Computed values

Ca4SnO5 (space group P21/m) by r2SCAN => volume of the unit cell (Z = 8) 1206 Å³
Hf$_4$SSe$_6$Te (space group P3m1) by PBE+D3(BJ) => volume of the unit cell 292.1 Å³, number of formula units Z 1
MgZnO$_2$ (space group Cm) by PBE => volume of the unit cell 196.3 Å³, number of formula units Z 4
La$_3$Ga$_5$SnO$_{14}$ (space group P321) by HSE06 => volume of the unit cell (Z = 1) 306.6 Å³
CsCu$_2$NbSe$_2$S$_2$ (space group Cc) by r2SCAN+rVV10 => volume of the unit cell 828.2 Å³, number of atoms in the cell 32
MgCdZn$_2$S$_4$ (space group P-42m) by PET-OMAD-S (machine-learned potential) => volume of the unit cell 170.6 Å³, number of formula units Z 1, volume per atom 21.32 Å³
K$_2$LiCo$_3$F$_{12}$ (space group C2/m) by PBE+U => volume of the unit cell (36 atoms) 533.2 Å³
GaAl$_3$PBi$_3$ (space group Cm) by PBEsol => volume of the unit cell (Z = 2) 457.1 Å³
Ti3ZrBi2P2 (space group P-6m2) by r2SCAN => volume of the unit cell 313.6 Å³, number of formula units Z 2
MnPdGe (space group P-62m) by r2SCAN => volume of the unit cell 138.5 Å³, number of formula units Z 3
Pd$_3$CdH (space group Pm-3m) by r2SCAN => volume of the unit cell 65.80 Å³, number of atoms in the cell 5, volume per atom 13.16 Å³
Pa$_3$UN$_6$ (space group R3) by PBE => volume of the unit cell (hexagonal axes, Z = 3) 462.0 Å³
Sn$_4$ZnTe$_5$ (space group I4) by PET-OMat-S (machine-learned potential) => volume of the unit cell 631.6 Å³, number of atoms in the cell 20
Sr2SCl2 (space group C2/m) by rVV10 => volume of the unit cell (Z = 2) 296.5 Å³
Pt2Ni2GeSi3 (space group Pm) by MACE-MPA-0 (machine-learned potential) => volume of the unit cell 112.8 Å³, number of formula units Z 1, volume per atom 14.10 Å³
MgBe2ZnSe2S2 (space group P2) by PBEsol => volume of the unit cell 150.1 Å³, number of formula units Z 1
CaCo$_2$AsN (space group Cmcm) by r2SCAN => volume of the unit cell (20 atoms) 272.2 Å³
Y$_3$AlN (space group Cmcm) by r2SCAN => volume of the unit cell (Z = 4) 441.7 Å³
Rb$_2$K$_2$CdP$_2$ (space group R-3m) by r2SCAN+D3(BJ) => volume of the unit cell (hexagonal axes) 783.4 Å³, number of formula units Z 3
W$_3$Mo$_2$S$_6$Se$_4$ (space group Cm) by r2SCAN+D3(BJ) => volume of the unit cell 569.6 Å³, number of atoms in the cell 30
GeSiTe3 (space group P-1) by r2SCAN+rVV10 => volume of the unit cell (10 atoms) 349.7 Å³
TiRhNiAl (space group P4mm) by PBE => volume of the unit cell (4 atoms) 54.63 Å³
BaThZr$_5$Pb (space group Cmcm) by PBEsol => volume of the unit cell (Z = 4) 875.8 Å³
barium iron tantalate (space group Fm-3m) by PET-OMat-S (machine-learned potential) => volume of the unit cell (40 atoms) 551.4 Å³
KGa$_5$N$_5$H (space group P3m1) by HSE06 => volume of the unit cell 146.4 Å³, number of formula units Z 1, volume per atom 12.20 Å³
Fe$_4$Si (space group I4/m) by r2SCAN => volume of the unit cell 116.1 Å³, number of atoms in the cell 10
SrCd$_2$F$_6$ (space group P-31m) by vdW-DF3-opt2 => volume of the unit cell (Z = 1) 150.4 Å³
tantalum phosphide (space group I4$_1$md) by LDA => volume of the unit cell 121.5 Å³, number of atoms in the cell 8
NaLiH$_4$N$_2$ (space group Fdd2) by r2SCAN => volume of the unit cell 594.0 Å³, number of formula units Z 8
Cs$_5$Bi$_2$Te$_5$ (space group C2/m) by r2SCAN+rVV10 => volume of the unit cell (Z = 2) 1149 Å³, volume per atom 47.87 Å³
AlRhF6 (space group Imma) by r2SCAN => volume of the unit cell (32 atoms) 495.0 Å³
HfGeP (space group P4/nmm) by PBEsol => volume of the unit cell (Z = 2) 102.2 Å³